DFT results

r2SCAN+rVV10 gives Sc6IrO12 (R-3) a crystal density of 5.10 g cm⁻³, a decomposition energy (negative if stable) of 0 meV per atom and an atomisation energy per atom of 6.78 eV/atom.
r2SCAN predicts that Sc4In2CN (P-3m1, #164) has a bulk modulus K of 99 GPa.
r2SCAN predicts that ordered Hf0.25Zr0.75Ru (R-3m, #166) has a reflectance at a wavelength of 450 nm of 47 %, a reflectance at a wavelength of 550 nm of 49 %, a reflectance at a wavelength of 633 nm of 54 % and a reflectance at a wavelength of 650 nm of 54 %.
r2SCAN+rVV10 with HSE06 band edges predicts that a vacancy on the Se sublattice in Sr2Ge2Se5 (P2_1/c, #14) (4e site, x = 0.1, y = 0.09, z = 0.94, in the growth limit that most favours the defect) (remark: further charges may be stable) has an E_f(q = +2, E_F = E_VBM) of 0.02 eV, an E_f(q = +1, E_F = E_VBM) of 0.33 eV, an E_f(q = 0, E_F = E_VBM) of 0.83 eV, an E_f(q = -1, E_F = E_VBM) of 2.84 eV and an E_f(q = -2, E_F = E_VBM) of 4.48 eV.
GAM predicts that ordered Si0.5Ge0.5 (R3, #146) has a volume of 20.3 Å³/atom.
HSE06 predicts that ordered Sr0.5Ca2.5CdO4 (Cmmm, #65) (carriers: electrons) has a min[E_CB2(k) − E_CB1(k)] for k near the CBM (HSE06, up to 5 eV) of 1.91 eV.
MACE-MPA-0 (machine-learned potential) predicts that Ti2Sn2O7 (C2/m, #12) has a formation energy from the elements of -2.33 eV/atom.
r2SCAN+rVV10 gives KPbDyBr6 (P-31c, #163) a m_e* in the ab plane of 2.8 m₀ and a m_e*[001] of 4.0 m₀.
r2SCAN predicts that Ta2Co3Ir3 (Pmmm, #47) has a bulk modulus K of 262 GPa.
r2SCAN+U shifted to the HSE06 gap predicts that FeV5(PO4)6 (P1, #1) has a refractive index in the long-wavelength limit of 1.83, an optical permittivity ε_opt of 3.36, a real part of the complex refractive index at 589 nm of 1.43, a zero-frequency electronic birefringence Δn(0) of 0.094, a Δn at 589 nm of 1.248 and a direct absorption onset at α = 1 μm⁻¹ of 2.00 eV.
r2SCAN gives Pt8ReO4(PO4)(SO4)6 (P-4, #81) a net spin moment of 0.00 μB per atom.
r2SCAN+rVV10 and r2SCAN predicts that SrAu2SnSe4 (I222, #23) has a main Raman peak position of 181 cm-1, a percent area of the most intense Raman band of 57, a scattering efficiency of the strongest Raman line of 17000 ×10⁻⁹ per cm per sr, a total Raman scattering efficiency S of 30000 ×10⁻⁹ per cm per sr and a mean optical dielectric constant of 7.54.
PBEsol+DMFT gives Mn2InP2 (Cmmm, #65) (using the Mn2InB2 cell parameters) a maximum dynamically screened moment of a d shell in the paramagnetic state of 0.329 μB, a highest instantaneous on-site magnetic moment of the d electrons of 1.821 μB and an effective mass enhancement of 1.404.
HSE06 gives Na2Co2(C2O4)3·2H2O (P2_1/c, #14) a calculated minimum direct band gap of 4.36 eV.
DD-RSH-CAM predicts that interstitial Li in ScI3 (R-3) (remark: further charges may be stable) has a (+1/0) CTL above the VBM of 3.22 eV and a (+1/0) CTL below the CBM of 0.76 eV.
PET-MAD-S 1.6 (machine-learned potential) predicts that BaCuBiSe3 (P2_1/m, #11) has a min. optical phonon freq. at Γ (imag. as negative) of 36.57 cm-1.
r2SCAN predicts that HfNb(PO4)3 (R3c, #161) has a Fröhlich coupling constant α for electrons of 5.29, a polaron binding energy for electrons of 491 meV, a valence-band Fröhlich constant of 9.28 and a mean polar LO phonon energy of 86 meV.
HSE06 predicts that PuVO3 (P-1, #2) has a largest unsigned sphere-projected magnetic moment among plutonium sites of 4.40 μB and a largest unsigned sphere-projected magnetic moment among vanadium sites of 1.49 μB.
r2SCAN+U predicts that Y7TiGeW7O32 (P1, #1) has a crystal density of 7.05 g cm⁻³ and a decomposition energy (negative if stable) of 92 meV per atom.
r2SCAN+rVV10 gives HfSnSe4 (P2/m, #10) a position of the reflectivity dip of 460 nm and a reflectance R(λ_dip) of 27 %.
r2SCAN+rVV10 predicts that La2Hf2O7 (110) grown on CrSi2 (10-10) has a shortest nearest-neighbour distance across the interface of 1.70 Å.
HSE06 predicts that zirconium nitride fluoride (ZrNF) (P2_1/c, #14) has a formation energy from the elements of -2.71 eV/atom.
r2SCAN predicts that a (31-2)-oriented Bi2MnS4 surface (C2/m, #12) (top layer S, then Bi, S and BiS2) has a local magnetic moment of the topmost Mn atoms of 4.24 μB.
r2SCAN gives Ag2Hf(PO4)2 (P-3, #147) a principal EFG component V_zz at the P site of -2.80 ×10²¹ V/m² and an asymmetry parameter η of the P EFG tensor of 0.00.
r2SCAN with HSE06 band edges predicts that a H interstitial defect in palladium diphosphide (PdP2) (C2/c, #15) has a (+1/0) CTL above the VBM of 0.86 eV and a (+1/0) CTL below the CBM of 0.14 eV.
HSE06 gives Pb3Mn5V2O16 (P-3m1) an optical permittivity ε_opt of 6.03, a RI of 2.46, a double refraction of 0.146, a sub-bandgap reflectance of 0.178 and an α_el of 48.5 Å³ per formula unit.
r2SCAN+rVV10 on a learned potential's paths predicts that migration of the Te vacancy in rhombohedral bismuth telluride (R-3m, #166) (ion charge: -2, path: the easiest that leads in all three directions) has an activation energy for migration in all three dimensions of 1.35 eV.
r2SCAN with HSE06 band edges gives the a-HfO2–W3Si interface (remark: a learned potential made the glass; doubtful) a p-type Schottky barrier height of 3.835 eV.
r2SCAN+rVV10 with HSE06 band edges gives a Mg antisite on the In site in Mg2In2Se5 (P-3m1, #164) (at the allowed chemical potentials that minimize its formation energy) an E_f(q = +1, E_F = E_VBM) of 0.57 eV, an E_f(q = 0, E_F = E_VBM) of 0.60 eV and an E_f(q = -1, E_F = E_VBM) of 1.06 eV.
HISS gives CuAgCdSnS2Te2 (C2, #5) a volume of 27.0 Å³/atom.
r2SCAN gives ScHfCoSi2 (C2/m, #12) a stiffness matrix element C46 of 1.9 GPa.
LDA gives Hf2Zr3VN6 (P-62m, #189) a density of states within about 0.4 eV of the Fermi energy of 0.389 states/eV per atom and a largest on-site spin moment of 0.000 μB.